Simulation summary

We ran DFT (r2SCAN) on SrPd2Si2 [Fddd] and found that its electrons per atom (filled shells, Pd 4d) is 9.3, its band centre from the Fermi level (filled shells, Pd 4d) is -4.14 eV, its electrons per atom (filled shells, Si 3p) is 3.0 and its band centre from the Fermi level (filled shells, Si 3p) is -3.20 eV.
We ran r2SCAN+rVV10 on BiCa2F [P21/c] (at 300 K) and found that its lattice thermal conductivity within one 100 nm grain (a) is 1.0 W/(m K), its lattice thermal conductivity within one 100 nm grain (b) is 1.1 W/(m K) and its lattice thermal conductivity within one 100 nm grain (c) is 1.1 W/(m K).
When Sc2S3 [C2/m] is calculated with DFT (r2SCAN), the strongest Raman line is 291 cm-1, the strongest Raman line percent of area is 41, the strongest Raman line efficiency is 1000 ×10⁻⁹ per cm per sr, the total Raman efficiency is 2400 ×10⁻⁹ per cm per sr and the mean electronic permittivity is 7.14.
When GaAg2Mg2 [Cmc21] is calculated with DFT (r2SCAN), the plasma frequency is 5.70 eV, the rms Fermi velocity is 9.62 ×10⁵ m/s, the resistivity times mean free path is 15.8 ×10⁻¹⁶ Ω m², the lowest plasma frequency is 4.64 eV, the highest plasma frequency is 6.96 eV and the resistivity times mean free path along best axis is 11.2 ×10⁻¹⁶ Ω m².